Simulation summary

Formula; Space group; Functional; Result
Al₃Ge₂; P4/mbm, No. 127; PET-OMat-S (machine-learned potential); "volume of the conventional unit cell (10 atoms) 182.4 Å³; volume per atom 18.24 Å³"
Li₂RuH₈; P1, No. 1; r²SCAN+rVV10; "volume of the conventional unit cell 87.23 Å³; number of formula units Z 1; volume per atom 7.930 Å³"